When Te vacancy in La2Ag2O2TeSe in P4mm (in the growth that favours it most) is calculated with r2SCAN with HSE06 band edges, the formation energy with Fermi level in mid gap is 1.67 eV.